Computed values

PbVS2 (P63/mmc) | r²SCAN | cell volume V (Z = 2): 165.3 Å³
In2TeSe (R3m) | r²SCAN | unit cell volume (hexagonal axes): 409.0 Å³ | number of formula units Z: 3
orthorhombic rubidium tetrachloroferrate(III) (Amm2) | r2SCAN+U+rVV10 | cell volume (Z = 2): 339.8 Å³
tetragonal intermetallic Ti6ZnSn (P4/mmm) | r²SCAN | unit-cell volume: 271.7 Å³ | number of atoms in the cell: 16 | volume per atom: 16.98 Å³
LiHfNO (Pmmn) | r²SCAN | unit cell volume (8 atoms): 85.51 Å³ | volume per atom: 10.69 Å³
orthorhombic Cd3SSeTe (Imm2) | revTPSS | unit-cell volume (12 atoms): 357.9 Å³ | volume per atom: 29.82 Å³
Cr3Mo2WB6 (C2) | r²SCAN | volume of the conventional unit cell (Z = 2): 223.9 Å³ | volume per atom: 9.330 Å³
monoclinic YScAl2N4 (yttrium scandium aluminum nitride) (C2/m) | MACE-MPA-0+D3(BJ) (machine-learned potential) | cell volume V (Z = 2): 167.9 Å³
rhombohedral hexabromodisilane (R-3) | HSE06+D3 | cell volume V (hexagonal axes, Z = 6): 891.5 Å³
monoclinic UO2(O2)·4H2O (C2/c) | r2SCAN+rVV10 | cell volume: 636.5 Å³ | number of formula units Z: 4 | volume per atom: 9.360 Å³
monoclinic PbGeS3 (P21/c) | r²SCAN | conventional cell volume (Z = 4): 599.2 Å³
CuC4NH3I (P-1) | r²SCAN | cell volume (Z = 2): 269.2 Å³ | volume per atom: 13.46 Å³
rhombohedral InScO3 (indium scandium oxide) (R3c) | GGA-PBE | volume of the conventional unit cell (hexagonal axes, Z = 6): 377.2 Å³
orthorhombic Y2CuGe (yttrium copper germanide) (Amm2) | r²SCAN | cell volume V (Z = 2): 180.6 Å³
orthorhombic intermetallic Nb3MoRu2 (Cmmm) | LDA | unit-cell volume (12 atoms): 186.0 Å³
MoMnCdAl9 (P-6m2) | GGA-PBE | unit cell volume: 198.7 Å³ | number of atoms in the cell: 12
monoclinic CsAgAlF6 (cesium silver aluminum fluoride) (C2) | HSE | cell volume (Z = 2): 339.1 Å³
rhombohedral InGa3N2As2 (R3m) | PET-OMat-S (machine-learned potential) | cell volume V (hexagonal axes): 442.5 Å³ | number of formula units Z: 3 | volume per atom: 18.44 Å³
orthorhombic intermetallic Mn2Fe2Ni3 (Imm2) | r²SCAN (remark: doubtful) | unit-cell volume (Z = 2): 168.3 Å³ | volume per atom: 12.02 Å³
Ba2SrMnTc2O9 (R-3m) | r2SCAN+U | unit cell volume (hexagonal axes, 45 atoms): 610.6 Å³
orthorhombic intermetallic SrMgSn (Pnma) | r²SCAN | conventional cell volume: 355.3 Å³ | number of formula units Z: 4
tetragonal titanium diantimonide (I4/mcm) | GGA-PBEsol | cell volume: 251.5 Å³ | number of formula units Z: 4
orthorhombic lanthanum yttrium oxide (Pmn21) | GGA-PBEsol | unit cell volume: 280.7 Å³ | number of atoms in the cell: 20
orthorhombic Ca2TeF2 (Fmmm) | r²SCAN | unit-cell volume (Z = 4): 390.0 Å³
ScMoN3 (C2/m) | r²SCAN | unit-cell volume (20 atoms): 256.8 Å³
hexagonal intermetallic Hf2Al (P63/mmc) | HSE | cell volume (Z = 2): 119.7 Å³ | volume per atom: 19.95 Å³
hR24-tungsten triboride (R-3m) | GGA-PBEsol | volume of the unit cell (hexagonal axes): 217.9 Å³ | number of atoms in the cell: 24 | volume per atom: 9.078 Å³
tetragonal intermetallic YAgCu (I4mm) | r²SCAN | unit cell volume (Z = 2): 116.3 Å³ | volume per atom: 19.39 Å³
monoclinic MgPb3S4 (magnesium lead sulfide) (C2/m) | HSE | unit-cell volume (Z = 2): 391.5 Å³
orthorhombic intermetallic HfGa3 (Fmmm) | rMS-RPBEl | unit cell volume (Z = 4): 269.0 Å³ | volume per atom: 16.81 Å³
orthorhombic KBa2Nb3O10 (potassium barium niobium oxide) (Amm2) | r²SCAN | volume of the unit cell: 461.4 Å³ | number of formula units Z: 2
cuprite-type silver oxide | HSE | unit cell volume (Z = 2): 109.9 Å³